According to r²SCAN, Sr3Cu4Si2 (#12) has a 44 component of the elastic stiffness tensor in Voigt notation of 45.1 GPa, a 55 component of the elastic stiffness tensor in Voigt notation of 18.7 GPa, a 66 component of the elastic stiffness tensor in Voigt notation of 22.3 GPa, a 15 component of the elastic stiffness tensor in Voigt notation of -10.6 GPa, a 25 component of the elastic stiffness tensor in Voigt notation of -0.1 GPa and a 35 component of the elastic stiffness tensor in Voigt notation of 1.5 GPa.

At the r²SCAN level, Sr2GaSn (#11) shows a 44 component of the elastic stiffness tensor in Voigt notation of 32.1 GPa, a 55 component of the elastic stiffness tensor in Voigt notation of 21.9 GPa, a 66 component of the elastic stiffness tensor in Voigt notation of 26.9 GPa, a 15 component of the elastic stiffness tensor in Voigt notation of -2.3 GPa, a 25 component of the elastic stiffness tensor in Voigt notation of 0.8 GPa and a 35 component of the elastic stiffness tensor in Voigt notation of 0.8 GPa.

At the r²SCAN level, InGaN2 (I-42d) shows a 11 component of the elastic stiffness tensor in Voigt notation of 230 GPa, a 12 component of the elastic stiffness tensor in Voigt notation of 135 GPa, a 13 component of the elastic stiffness tensor in Voigt notation of 137 GPa, a 33 component of the elastic stiffness tensor in Voigt notation of 215 GPa, a 44 component of the elastic stiffness tensor in Voigt notation of 117 GPa and a 66 component of the elastic stiffness tensor in Voigt notation of 113 GPa.

At the r²SCAN level, Mg3MoO6 (#148) shows a 11 component of the elastic stiffness tensor in Voigt notation of 256 GPa, a 12 component of the elastic stiffness tensor in Voigt notation of 100 GPa, a 13 component of the elastic stiffness tensor in Voigt notation of 98.6 GPa, a 33 component of the elastic stiffness tensor in Voigt notation of 211 GPa, a 44 component of the elastic stiffness tensor in Voigt notation of 78.7 GPa and a 14 component of the elastic stiffness tensor in Voigt notation of -9.4 GPa.

At the r²SCAN level, Y4Ag3In2 (#12) shows a 11 component of the elastic stiffness tensor in Voigt notation of 83.2 GPa, a 12 component of the elastic stiffness tensor in Voigt notation of 46.3 GPa, a 13 component of the elastic stiffness tensor in Voigt notation of 51.6 GPa, a 22 component of the elastic stiffness tensor in Voigt notation of 109 GPa, a 23 component of the elastic stiffness tensor in Voigt notation of 49.8 GPa and a 33 component of the elastic stiffness tensor in Voigt notation of 101 GPa.

According to r2SCAN+rVV10, C10H30N4NiO6 (#2) has a 45 component of the elastic stiffness tensor in Voigt notation of -0.4 GPa, a 46 component of the elastic stiffness tensor in Voigt notation of -0.4 GPa and a 56 component of the elastic stiffness tensor in Voigt notation of 1.9 GPa.

At the r²SCAN level, Bi3In5S12 (#12) shows a 46 component of the elastic stiffness tensor in Voigt notation of 0.4 GPa.

According to r²SCAN, SrCu2 (#141) has a 11 component of the elastic stiffness tensor in Voigt notation of 76.4 GPa, a 12 component of the elastic stiffness tensor in Voigt notation of 34.8 GPa, a 13 component of the elastic stiffness tensor in Voigt notation of 40.5 GPa, a 33 component of the elastic stiffness tensor in Voigt notation of 90.2 GPa, a 44 component of the elastic stiffness tensor in Voigt notation of 24.7 GPa and a 66 component of the elastic stiffness tensor in Voigt notation of 27.4 GPa.

According to r²SCAN, Pd2Au3Sn2 (#12) has a 11 component of the elastic stiffness tensor in Voigt notation of 213 GPa, a 12 component of the elastic stiffness tensor in Voigt notation of 103 GPa, a 13 component of the elastic stiffness tensor in Voigt notation of 108 GPa, a 22 component of the elastic stiffness tensor in Voigt notation of 126 GPa, a 23 component of the elastic stiffness tensor in Voigt notation of 112 GPa and a 33 component of the elastic stiffness tensor in Voigt notation of 134 GPa.

At the r²SCAN level, NaIrO3 (Cmcm) shows a 11 component of the elastic stiffness tensor in Voigt notation of 382 GPa, a 12 component of the elastic stiffness tensor in Voigt notation of 49.5 GPa, a 13 component of the elastic stiffness tensor in Voigt notation of 43.2 GPa, a 22 component of the elastic stiffness tensor in Voigt notation of 118 GPa, a 23 component of the elastic stiffness tensor in Voigt notation of 64.1 GPa and a 33 component of the elastic stiffness tensor in Voigt notation of 306 GPa.

At the r²SCAN level, Ca2AgIrO6 (#1) shows a 24 component of the elastic stiffness tensor in Voigt notation of 21.5 GPa, a 25 component of the elastic stiffness tensor in Voigt notation of -4.9 GPa, a 26 component of the elastic stiffness tensor in Voigt notation of 0.4 GPa, a 34 component of the elastic stiffness tensor in Voigt notation of 23.4 GPa, a 35 component of the elastic stiffness tensor in Voigt notation of 7.3 GPa and a 36 component of the elastic stiffness tensor in Voigt notation of 0.7 GPa.

At the r²SCAN level, ScZr2Sb2 (P4/mbm) shows a 11 component of the elastic stiffness tensor in Voigt notation of 157 GPa, a 12 component of the elastic stiffness tensor in Voigt notation of 74.9 GPa, a 13 component of the elastic stiffness tensor in Voigt notation of 66.4 GPa, a 33 component of the elastic stiffness tensor in Voigt notation of 172 GPa, a 44 component of the elastic stiffness tensor in Voigt notation of 77.4 GPa and a 66 component of the elastic stiffness tensor in Voigt notation of 63.1 GPa.